* Pd4As [P-421c]: r²SCAN EFG tensor eigenvalue V$_{zz}$ for As -0.48 ×10²¹ V/m², η$_{Q}$(As) 0.00, magnitude of the As quadrupole coupling constant 3.59 MHz, highest-frequency As NQR line 1.79 MHz
* Se$_{2}$S [C2, no. 5]: r²SCAN+rVV10 ΔE(VB1–VB2) 0.59 eV
* ScPd$_{5}$As [P4/mmm, no. 123]: phonons alone in r²SCAN, at 300 K r2SCAN electron mean free path at room temperature 23.7 nm
* BaPb$_{2}$(CO$_{3}$)$_{2}$F$_{2}$ [R$\bar{3}$m, no. 166]: r²SCAN+rVV10 EFG tensor eigenvalue V$_{zz}$ for F 5.58 ×10²¹ V/m², η$_{Q}$(F) 0.00
* Y$_{4}$Rh$_{2}$Pd [R$\bar{3}$m, no. 166]: r²SCAN interband imaginary permittivity ε″ at 3 eV 8.9, interband imaginary permittivity ε″ at 5 eV 9.5
* TiGe$_{2}$O$_{6}$ [C2/c, no. 15], (100)-oriented surface, top layer O, then Ti, from the bulk band edges: r²SCAN E$_{vac}$ − E$_{CBM}$ 4.65 eV
* ordered Al$_{1.5}$In$_{0.5}$O$_{3}$ [Cm, no. 8]: PBEsol cell volume per atom 10.6 Å³/atom
* Ta2MoS6 [Cm]: r²SCAN+rVV10 E$_{form}$ -1.12 eV per atom
* zinc-blende Si$_{0.5}$Ge$_{0.5}$, P–C complex (PGe–CSi), an ordered alloy: HSE06 (remark: C_Si–P_Ge(+1) can rearrange into a lower defect) total magnetic moment in charge state +1 0 μ_B
* La$_{3}$Pt$_{2}$N$_{3}$P$_{2}$ [I4/mmm, no. 139]: PBEsol min. optical phonon freq. at Γ (imag. as negative) -51.71 cm^-1
* wurtzite cobalt(II) oxide [P6$_{3}$mc, no. 186], at 300 K: r²SCAN+U 100 × F$_{cubic}$/F$_{harmonic}$ at classical thermal displacements 21, percent 4-phonon contribution to τ⁻¹ of heat-carrying phonons 17, 100 × κ$_{C}$/(κ$_{P}$ + κ$_{C}$) 0.00
* RbTcHCl$_{6}$ [P1, no. 1]: HSE06 theoretical band gap E$_{g}$ 2.87 eV
* BaSr$_{3}$Bi$_{2}$O [I4mm, no. 107]: r²SCAN+rVV10 phonon contribution to the Helmholtz free energy (T = 50 K) 21 meV atom⁻¹, phonon contribution to the Helmholtz free energy (T = 100 K) 14 meV atom⁻¹, phonon contribution to the Helmholtz free energy (T = 200 K) -15 meV atom⁻¹, phonon contribution to the Helmholtz free energy (T = 298 K) -54 meV atom⁻¹, phonon contribution to the Helmholtz free energy (T = 600 K) -220 meV atom⁻¹, phonon contribution to the Helmholtz free energy (T = 1000 K) -500 meV atom⁻¹
* LaAuS$_{2}$ [Pc, no. 7]: r²SCAN+rVV10 shear modulus G 10.4 GPa, E 28.5 GPa, Poisson coefficient 0.37, density ρ 5.98 g cm⁻³, bulk modulus under hydrostatic loading 34.4 GPa, universal anisotropy 2.0
* 1L GeS on a NbN(100) electrode: r²SCAN+rVV10 with HSE06 band edges (remark: the sheet didn't stay whole; this method failed a lab check: a barrier's change between two contacts, against spectra) electron injection barrier 0.629 eV, hole injection barrier 1.77 eV
* amorphous Al68La32 oxide: r²SCAN+rVV10 (remark: a learned potential made the glass) average Born effective charge of Al 2.69 e, average Born effective charge of La 3.96 e, average Born effective charge of O -2.07 e
* Zn5SSe3Te [R3m]: PBEsol min. optical phonon freq. at Γ (imag. as negative) 33.44 cm^-1, average κ$_{L}$ at room temperature 9.954 W/(m·K), lattice contribution to the thermal conductivity normal to the c axis at room temperature 10.96 W/(m·K), average lattice thermal conductivity of the isotopically pure crystal at room temperature 10.35 W/(m·K)
* Rh3Te2 [P21/m]: r²SCAN average QTAIM atomic volume of Rh 16.9 Å3, average QTAIM atomic volume of Te 24.8 Å3
* C$_{15}$H$_{15}$N$_{3}$O$_{2}$ [P$\bar{1}$, no. 2], at 2 GPa: vdW-DF2 electron effective mass m* 3.01 m₀
* BeB$_{2}$O$_{4}$ [I$\bar{4}$2d, no. 122]: HSE06 theoretical E$_{g}$^dir 9.88 eV
* ordered PbSe$_{0.6}$Te$_{0.4}$ [Immm, no. 71], at 1 GPa: HSE06 theoretical band gap E$_{g}$ 0.70 eV
* Zr$_{4}$PtGa$_{3}$ [Amm2, no. 38]: r²SCAN cell volume per atom 19.2 Å³/atom
* NdAuSb$_{2}$ [P4/nmm, no. 129]: r²SCAN+rVV10 unscreened Drude plasma energy 4.76 eV, smallest principal value of unscreened ħω_p 2.21 eV, lowest plasmon energy 14.39 eV, solar-weighted absorptance of an optically thick sample 43 %, daylight transmittance of a 10 nm film 19 %, hyperbolic spectral bandwidth Δ(ħω) 0.07 eV
* ordered Al$_{0.25}$Ga$_{0.75}$SeF [P3m1, no. 156], on the lattice of AlGa3S4F4: HSE06+D3(BJ) min. optical phonon freq. at Γ (imag. as negative) 55.44 cm^-1
* MgPt$_{12}$In$_{3}$ [P4/mmm, no. 123]: r²SCAN Pt 5d projected DOS at the Fermi level (states/eV per Pt atom) 0.90, In 5s projected DOS at the Fermi level (states/eV per In atom) 0.16, In 5p projected DOS at the Fermi level (states/eV per In atom) 0.10
* Rb$_{2}$LiSrCl$_{5}$ [Cmc2$_{1}$, no. 36]: r²SCAN+rVV10 Bader partial charge averaged over Rb sites 0.86 e, Bader partial charge averaged over Li sites 0.90 e, Bader partial charge averaged over Sr sites 1.62 e, Bader partial charge averaged over Cl sites -0.85 e
* film of Y$_{4}$C$_{5}$(110) on MoSi$_{2}$(001): r²SCAN+rVV10 work of separation per unit area 2.38 J m⁻², shortest interfacial contact distance 1.89 Å, contact potential difference -0.981 eV
* NaInSnS4 [I-4]: HSE06 theoretical E$_{g}$^dir 3.18 eV, theoretical E$_{gap}$ with SO coupling 3.17 eV, theoretical direct gap E$_{g}$,dir with spin-orbit coupling included 3.17 eV [experiment: NaInSnS4 (hexagonal): band gap = 2.4 eV]
* amorphous (ZnO)$_{0.415}$(SnO$_{2}$)$_{0.327}$(In$_{2}$O$_{3}$)$_{0.132}$(Ga$_{2}$O$_{3}$)$_{0.126}$: r²SCAN+rVV10 (remark: a learned potential made the glass; this method failed its lab check; its conductivities tend to be low) 600 K thermal conductivity by the Allen-Feldman (AF) method 0.912 W/(m·K)
* ordered Sc$_{0.25}$Ga$_{0.75}$N [Cm, no. 8], Ho substituting for Sc (HoSc): HSE06 (remark: 4f levels left out) (+/0) charge transition level above the VBM 0.14 eV, (+/0) charge transition level below the CBM 3.25 eV
* K4MgU3O12 [Im-3m]: r²SCAN Bader partial charge averaged over K sites 0.86 e, Bader partial charge averaged over Mg sites 1.78 e, Bader partial charge averaged over U sites 2.98 e, Bader partial charge averaged over O sites -1.18 e
* rock-salt neodymium monoselenide [Fm$\bar{3}$m, no. 225]: r²SCAN+rVV10 ω$_{p}$ 6.49 eV, Fermi velocity v$_{F}$ (rms) 9.32 ×10⁵ m/s, ρ·λ 11.4 ×10⁻¹⁶ Ω m²